Calculated properties

tungsten molybdenum selenide (WMoSe$_4$) (P$\bar{6}$m2, hexagonal), niobium-on-molybdenum substitution, at the allowed chemical potentials that minimize its formation energy by r2SCAN+rVV10 with HSE06 band edges -> formation energy with Fermi level in mid gap -0.27 eV
calcium aluminum phosphide (Ca$_3$AlP$_3$) (Pnma, orthorhombic), lanthanum-on-calcium substitution, 4c site at fractional coordinates (0.07, 0.25, 0.1), growth optimized for forming this defect by r2SCAN with HSE06 band edges -> formation energy with Fermi level in mid gap -0.10 eV
Cd$_2$SnSiP$_4$ (I$\bar{4}$, tetragonal), tin on the silicon site, at the allowed chemical potentials that minimize its formation energy by r2SCAN with HSE06 band edges -> formation energy with Fermi level in mid gap 0.19 eV
alpha-quartz SiO$_2$ (P3$_2$21, trigonal), arsenic-on-silicon substitution, at the allowed chemical potentials that minimize its formation energy by r2SCAN with HSE06 band edges -> formation energy with Fermi level in mid gap 1.63 eV
lutetium tantalum oxide (LuTaO$_4$) (I4$_1$/a, tetragonal), oxygen self-interstitial, at the allowed chemical potentials that minimize its formation energy by r2SCAN with HSE06 band edges (remark: further charges may be stable) -> formation energy with Fermi level in mid gap 1.70 eV
barium lanthanum bismuth oxide (Ba$_2$LaBiO$_6$) (C2/m, monoclinic), nitrogen-on-oxygen substitution, 8j site at (0.04, 0.26, 0.31), most favorable growth conditions for the defect by r2SCAN with HSE06 band edges -> formation energy with Fermi level in mid gap 4.32 eV
Ca$_3$SeS$_2$ (P$\bar{3}$m1, trigonal), lithium-on-calcium substitution, 2d (1/3, 2/3, z) with z = 0.33, growth limit where the defect's ΔH$_f$ is lowest by r2SCAN with HSE06 band edges (remark: further charges may be stable) -> formation energy with Fermi level in mid gap 0.11 eV
BaMgTe$_2$O$_7$ (Ama2, orthorhombic), sulfur-on-oxygen substitution, 8c site at fractional coordinates (0.01, 0.14, 0.69), growth optimized for forming this defect by r2SCAN with HSE06 band edges (remark: further charges may be stable) -> formation energy with Fermi level in mid gap 5.74 eV
CaSc2O4 (Fd-3m), F on O's site, in the growth that favours it most by r2SCAN with HSE06 band edges (remark: further charges may be stable) -> formation energy with Fermi level in mid gap -1.26 eV
YOF (Pnma, orthorhombic), sulfur-on-fluorine substitution, at the allowed chemical potentials that minimize its formation energy by r2SCAN with HSE06 band edges (remark: further charges may be stable) -> formation energy with Fermi level in mid gap 1.26 eV
Cu2InAlS4 (I-42m), Sn on In's site, in the growth that favours it most by r2SCAN with HSE06 band edges -> formation energy with Fermi level in mid gap 0.63 eV
BaSi$_6$N$_8$ (Imm2, orthorhombic), carbon-on-nitrogen substitution, Wyckoff 4d, x = 0, y = 0.32, z = 0.14, most favourable chemical potentials for this defect by r2SCAN with HSE06 band edges -> formation energy with Fermi level in mid gap 1.32 eV